Simulation summary

ZrGeO4 in Cmmm (-0.75% biaxial strain in the (010) plane) was studied in mBEEF, where its computed band-gap energy equals 2.12 eV. Within DFT-r2SCAN, V3W2Mo3 in Immm is found to have a formation energy of -0.12 eV per atom. Within DFT-r2SCAN, GaRu₃Nb₂ in P4/mmm, tetragonal is found to have an average Bader charge of Nb of 1.22 e, an average Bader charge of Ru of -0.95 e and an average Bader charge of Ga of 0.40 e. Within DFT-r2SCAN, Ba₃SiO₅ in P4̄3m, cubic is found to have a static εr of 14.8. Within r2SCAN, from the optical spectrum, CoZrScSi₂ in C2/m, monoclinic is found to have a Drude plasma energy ħω_p of 2.51 eV. ZrSc₂N in Immm, orthorhombic was studied in DFT-HSE06 (remark: doubtful: it includes the strain energy of another functional's geometry), where its formation energy equals -0.97 eV per atom. Within r2SCAN+rVV10, In₃CuSr₂ in P3m1, trigonal is found to have a formation energy of -0.39 eV per atom. Within DFT-r2SCAN, Mg₄LaBa₃ in P4/mmm, tetragonal is found to have a formation energy of -0.06 eV per atom. Within DFT-r2SCAN, In₅MgLa₂ in I4/mmm, tetragonal is found to have an unscreened plasma frequency of 4.62 eV, an RMS Fermi velocity of 7.15 ×10⁵ m/s, a ρ0 × λ of 17.8 ×10⁻¹⁶ Ω m², a minimum unscreened plasma frequency of 4.46 eV, a ħω_p (max) of 4.70 eV and a ρλ product along the best axis of 17.1 ×10⁻¹⁶ Ω m². Within DFT-r2SCAN, Au₆HfMg₅ in Immm, orthorhombic is found to have a reflectance (λ = 450 nm) of 71 %, a reflectance (λ = 550 nm) of 76 %, a reflectance (λ = 633 nm) of 77 % and a reflectance (λ = 650 nm) of 78 %. Within DFT-r2SCAN, NiCoHf₂Si₂Ge₂ in P1, triclinic (P1 order with 50% unlike pairs) is found to have a computed band-gap energy of 0.00 eV. Within r2SCAN+rVV10 with HSE06 band edges, the gold(111)/Sn-terminated calcium stannate (010) (orthorhombic perovskite type) interface is found to have an Ec − EF at the interface of 1.93 eV.